Calculated properties

crystal  functional  remark  total thermal conductivity at 300 K [W m-1 K-1]  electronic thermal conductivity at 300 K [W m-1 K-1]  κL(300 K) [W m-1 K-1]
amorphous W78Ca22  DFT-r2SCAN  a learned potential made the glass; the alloy has partly unmixed; this method failed its lab check  4.50  4.08  0.42